Simulation summary

At the r²SCAN with HSE06 band edges level, the Si<sub>i</sub> defect in Ag<sub>4</sub>SiO<sub>4</sub> in P4<sub>2</sub>/n (remark: further charges may be stable) shows a (+4/+3) level relative to the valence band maximum of 0.33 eV, a (+4/+3) level's depth below the conduction band minimum of 1.52 eV, a (+3/+2) level relative to the valence band maximum of 0.54 eV and a (+3/+2) level's depth below the conduction band minimum of 1.31 eV.
At the HSE06 hybrid DFT level, AgZnGaTe<sub>3</sub> in Cm shows a calculated band-gap energy of 0.91 eV.